GaCoBa (P2₁/m, no. 11) by r2SCAN+rVV10 -> energy above the convex hull 167 meV atom⁻¹, crystal binding energy relative to isolated atoms 3.58 eV per atom, N(EF) 0.47 per eV per atom, bare electronic specific heat coefficient γ 3.33 mJ/(mol K²), density 5.04 g/cm³
Co₃LaSi₂ (Imma, no. 74) by r2SCAN -> energy above the convex hull 37 meV atom⁻¹, crystal binding energy relative to isolated atoms 5.08 eV per atom, N(EF) 0.24 per eV per atom, bare electronic specific heat coefficient γ 3.36 mJ/(mol K²), density 7.30 g/cm³
Pd₃NiTiHf₂As₄ (Pm, no. 6) by r2SCAN -> energy above the convex hull 23 meV atom⁻¹, crystal binding energy relative to isolated atoms 4.96 eV per atom, N(EF) 0.14 per eV per atom, bare electronic specific heat coefficient γ 3.5 mJ/(mol K²), density 9.57 g/cm³, formation energy per atom including spin-orbit coupling -0.793 eV per atom
Hg2GaBr (P21/m) by r2SCAN+rVV10 -> energy above the convex hull 82 meV atom⁻¹, crystal binding energy relative to isolated atoms 1.73 eV per atom, N(EF) 0.13 per eV per atom, bare electronic specific heat coefficient γ 1.20 mJ/(mol K²), density 8.69 g/cm³, formation energy per atom including spin-orbit coupling -0.216 eV per atom
Sn₁₃Ca₃ (Amm2, no. 38) by r2SCAN -> energy above the convex hull 126 meV atom⁻¹, crystal binding energy relative to isolated atoms 3.22 eV per atom, N(EF) 0.40 per eV per atom, bare electronic specific heat coefficient γ 15.0 mJ/(mol K²), density 6.28 g/cm³, formation energy per atom including spin-orbit coupling -0.180 eV per atom
Ir₄Ru₂La₉ (P-3c1, no. 165) by r2SCAN -> energy above the convex hull 36 meV atom⁻¹, crystal binding energy relative to isolated atoms 5.66 eV per atom, N(EF) 0.53 per eV per atom, bare electronic specific heat coefficient γ 18.9 mJ/(mol K²), density 8.34 g/cm³, formation energy per atom including spin-orbit coupling -0.530 eV per atom
Rh3Ir2Pt4 (C2/m) by r2SCAN -> energy above the convex hull 38 meV atom⁻¹, crystal binding energy relative to isolated atoms 5.92 eV per atom, N(EF) 1.46 per eV per atom, bare electronic specific heat coefficient γ 30.87 mJ/(mol K²), density 18.72 g/cm³, formation energy per atom including spin-orbit coupling -0.004 eV per atom
CuRh₃Hf₄ (I4/mmm, no. 139) by r2SCAN -> energy above the convex hull 62 meV atom⁻¹, crystal binding energy relative to isolated atoms 6.40 eV per atom, N(EF) 0.70 per eV per atom, bare electronic specific heat coefficient γ 13.28 mJ/(mol K²), density 13.15 g/cm³, formation energy per atom including spin-orbit coupling -0.700 eV per atom
YMg2Au (F-43m) by r2SCAN -> energy above the convex hull 95 meV atom⁻¹, crystal binding energy relative to isolated atoms 3.21 eV per atom, N(EF) 0.41 per eV per atom, bare electronic specific heat coefficient γ 3.84 mJ/(mol K²), density 6.50 g/cm³, formation energy per atom including spin-orbit coupling -0.482 eV per atom
Ga₄V₅ (I4/mmm, no. 139) by r2SCAN -> energy above the convex hull 105 meV atom⁻¹, crystal binding energy relative to isolated atoms 4.05 eV per atom, N(EF) 0.46 per eV per atom, bare electronic specific heat coefficient γ 9.81 mJ/(mol K²), density 7.02 g/cm³
ZnPd₂Mg₄ (P4/mmm, no. 123) by r2SCAN -> energy above the convex hull 92 meV atom⁻¹, crystal binding energy relative to isolated atoms 2.76 eV per atom, N(EF) 0.30 per eV per atom, bare electronic specific heat coefficient γ 4.97 mJ/(mol K²), density 4.91 g/cm³
NbEu₆O₁₂ (R-3, no. 148) by r2SCAN -> energy above the convex hull 0.0 meV atom⁻¹, crystal binding energy relative to isolated atoms 5.92 eV per atom, N(EF) 0.48 per eV per atom, bare electronic specific heat coefficient γ 21.7 mJ/(mol K²), density 7.37 g/cm³
Y₂Ce₃LaN₆ (C2/m, no. 12) by r2SCAN -> energy above the convex hull 23 meV atom⁻¹, crystal binding energy relative to isolated atoms 6.14 eV per atom, N(EF) 0.54 per eV per atom, bare electronic specific heat coefficient γ 15.2 mJ/(mol K²), density 7.04 g/cm³
Ti5Nb5Sn6 (Amm2) by r2SCAN -> energy above the convex hull 54 meV atom⁻¹, crystal binding energy relative to isolated atoms 4.96 eV per atom, N(EF) 0.58 per eV per atom, bare electronic specific heat coefficient γ 21.9 mJ/(mol K²), density 7.69 g/cm³, formation energy per atom including spin-orbit coupling -0.270 eV per atom
Ce₃LiRb₄S₈ (R-3m, no. 166) by r2SCAN+rVV10 -> energy above the convex hull 29 meV atom⁻¹, crystal binding energy relative to isolated atoms 4.53 eV per atom, N(EF) 0.91 per eV per atom, bare electronic specific heat coefficient γ 34.4 mJ/(mol K²), density 3.82 g/cm³
AuRhSr₂ (Amm2, no. 38) by r2SCAN -> energy above the convex hull 45 meV atom⁻¹, crystal binding energy relative to isolated atoms 3.61 eV per atom, N(EF) 0.26 per eV per atom, bare electronic specific heat coefficient γ 2.44 mJ/(mol K²), density 7.17 g/cm³, formation energy per atom including spin-orbit coupling -0.496 eV per atom
ZnFe₃Ti₂ (P6₃/mmc, no. 194) by r2SCAN -> energy above the convex hull 67 meV atom⁻¹, crystal binding energy relative to isolated atoms 4.31 eV per atom, N(EF) 0.72 per eV per atom, bare electronic specific heat coefficient γ 10.20 mJ/(mol K²), density 6.78 g/cm³
AuPdRh₂Sc₄ (R-3m, no. 166) by r2SCAN -> energy above the convex hull 45 meV atom⁻¹, crystal binding energy relative to isolated atoms 5.25 eV per atom, N(EF) 0.57 per eV per atom, bare electronic specific heat coefficient γ 10.72 mJ/(mol K²), density 8.12 g/cm³, formation energy per atom including spin-orbit coupling -0.941 eV per atom
Mg₂Sc₆O (Fm-3m, no. 225) by r2SCAN -> energy above the convex hull 52 meV atom⁻¹, crystal binding energy relative to isolated atoms 4.07 eV per atom, N(EF) 0.81 per eV per atom, bare electronic specific heat coefficient γ 17.28 mJ/(mol K²), density 2.95 g/cm³
RuSc₂Ge₂ (C2/m, no. 12) by r2SCAN -> energy above the convex hull 40 meV atom⁻¹, crystal binding energy relative to isolated atoms 5.25 eV per atom, N(EF) 0.56 per eV per atom, bare electronic specific heat coefficient γ 6.55 mJ/(mol K²), density 6.19 g/cm³
Ir₂TiCa (P4/mmm, no. 123) by r2SCAN -> energy above the convex hull 33 meV atom⁻¹, crystal binding energy relative to isolated atoms 5.96 eV per atom, N(EF) 0.35 per eV per atom, bare electronic specific heat coefficient γ 3.28 mJ/(mol K²), density 11.48 g/cm³, formation energy per atom including spin-orbit coupling -0.689 eV per atom
Ir₃FeCe₂Si₄ (P-4m2, no. 115) by r2SCAN -> energy above the convex hull 0.0 meV atom⁻¹, crystal binding energy relative to isolated atoms 6.25 eV per atom, N(EF) 0.45 per eV per atom, bare electronic specific heat coefficient γ 10.6 mJ/(mol K²), density 10.2 g/cm³, formation energy per atom including spin-orbit coupling -0.974 eV per atom
Sn₃Mg₂La₂ (C2/m, no. 12) by r2SCAN -> energy above the convex hull 72 meV atom⁻¹, crystal binding energy relative to isolated atoms 3.65 eV per atom, N(EF) 0.46 per eV per atom, bare electronic specific heat coefficient γ 7.63 mJ/(mol K²), density 5.35 g/cm³, formation energy per atom including spin-orbit coupling -0.643 eV per atom
ZnAgSr₂ (Amm2, no. 38) by r2SCAN -> energy above the convex hull 3 meV atom⁻¹, crystal binding energy relative to isolated atoms 2.22 eV per atom, N(EF) 0.67 per eV per atom, bare electronic specific heat coefficient γ 6.32 mJ/(mol K²), density 4.58 g/cm³